| formula | symmetry | theory | remark | result |
|---|---|---|---|---|
| Na3Au3Bi2 | R-3m | r2SCAN+rVV10 | with spin-orbit coupling | formation energy ΔE_cp relative to the most competing phases 39 meV/atom |
| tetragonal ZnZr(PO4)2 | I-4m2 | r2SCAN | - | formation energy ΔE_cp relative to the most competing phases 14 meV/atom |
| tetragonal Bi2OS2 | P4/nmm | r2SCAN+D4 | - | formation energy ΔE_cp relative to the most competing phases -6 meV/atom |
| tetragonal KSrNb2O6 | P4/mmm | r2SCAN | - | formation energy ΔE_cp relative to the most competing phases -11 meV/atom; DOS(E_F) 0.19 per eV per atom |
| hexagonal FeRhO3 | P63/mmc | r2SCAN+U | - | formation energy ΔE_cp relative to the most competing phases 46 meV/atom |
| monoclinic Pd5CuHg3 | C2/m | r2SCAN | - | formation energy ΔE_cp relative to the most competing phases 12 meV/atom; DOS(E_F) 0.27 per eV per atom |
| Hf2Ta4Rh5Ir2Sb7 | P1 | r2SCAN | - | formation energy ΔE_cp relative to the most competing phases 17 meV/atom; E_coh per atom 5.88 eV per atom |
| CuNi2O4 | C2/c | r2SCAN+U | - | formation energy ΔE_cp relative to the most competing phases 54 meV/atom |
| BiP2O6F | P-1 | r2SCAN+rVV10 | - | formation energy ΔE_cp relative to the most competing phases 4 meV/atom; E_coh per atom 5.03 eV per atom |
| monoclinic Ba6Si2OS | P21/c | r2SCAN+rVV10 | - | formation energy ΔE_cp relative to the most competing phases 52 meV/atom |
| monoclinic Ba20Ca20Mg18Al3P39 | Cm | LAK | - | formation energy ΔE_cp relative to the most competing phases 24 meV/atom |
| trigonal MgCu2Ag | P3 | r2SCAN | - | formation energy ΔE_cp relative to the most competing phases 18 meV/atom; DOS(E_F) 0.34 per eV per atom |